Calculated properties

Task: estimate the r²SCAN+rVV10 result for the zinc arsenide ZnAs$_2$ (space group Pna2$_1$).
Answer: conventional cell volume 276.1 Å³ and number of formula units Z 4

Q: What does TM give for the mercury indium arsenide HgInAs (space group C2/m)?
A: The conventional cell volume (12 atoms) is 276.7 Å³.

Task: estimate the DFT-HSE06 result for intermetallic TiV$_5$ (space group C2/m) (remark: doubtful: it relaxed to a cell whose proportions differ from the given one's by over 8%).
Answer: conventional cell volume 164.2 Å³ and number of formula units Z 2

Q: What does DFT-r2SCAN give for the strontium osmium oxide SrOs$_2$O$_6$ (space group P$\bar{3}$1m)?
A: The conventional cell volume is 125.0 Å³ and the number of atoms in the cell is 9.

Task: estimate the PET-OMat-S (machine-learned potential) result for Ge$_3$Sn$_3$C$_2$ (space group R3m).
Answer: conventional cell volume (hexagonal axes) 490.9 Å³, number of formula units Z 3 and volume per atom 20.46 Å³

Task: estimate the PET-OMat-S (machine-learned potential) result for the nickel sulfide Ni$_3$S (space group Cmcm).
Answer: conventional cell volume 190.6 Å³, number of formula units Z 4 and volume per atom 11.91 Å³

Q: What does PET-MAD-S 1.6 (machine-learned potential) give for the vanadium palladium nitride V$_3$PdN (space group Pm$\bar{3}$m)?
A: The conventional cell volume (Z = 1) is 60.28 Å³.

Q: What does PET-OMat-S (machine-learned potential) give for Co2Ni2GeSi3 (space group Fmm2) (remark: doubtful: it relaxed to a cell whose proportions differ from the given one's by over 8%)?
A: The conventional cell volume is 379.5 Å³ and the number of atoms in the cell is 32.

Q: What does optB86b-vdW give for Rb4Ge(P2S6)2 (space group C2/c)?
A: The conventional cell volume (Z = 4) is 2246 Å³.

Task: estimate the r²SCAN+rVV10 result for Sr$_4$As$_2$Se (space group Fd$\bar{3}$m).
Answer: conventional cell volume (56 atoms) 2154 Å³

Task: estimate the DFT-r2SCAN result for intermetallic FeRh$_3$ (space group Pm$\bar{3}$m).
Answer: conventional cell volume 53.88 Å³ and number of atoms in the cell 4

Q: What does PET-OMat-S (machine-learned potential) give for the yttrium gallium antimonide YGaSb$_2$ (space group C222$_1$)?
A: The conventional cell volume is 413.9 Å³ and the number of atoms in the cell is 16.

Q: What does EAM (force field) give for intermetallic Ni$_4$Pd (space group Immm)?
A: The conventional cell volume (10 atoms) is 118.2 Å³.

Q: What does r²SCAN+rVV10 give for intermetallic RbPt$_3$Bi$_2$ (space group I4/mmm)?
A: The conventional cell volume (Z = 2) is 328.0 Å³ and the volume per atom is 27.33 Å³.

Q: What does SevenNet-0 (machine-learned potential) give for η-AuSn$_4$ (space group Ccce)?
A: The conventional cell volume is 529.7 Å³ and the number of formula units Z is 4.

Task: estimate the rVV10 result for VPt$_2$Se$_5$Te (space group P3m1).
Answer: conventional cell volume 204.6 Å³, number of formula units Z 1 and volume per atom 22.73 Å³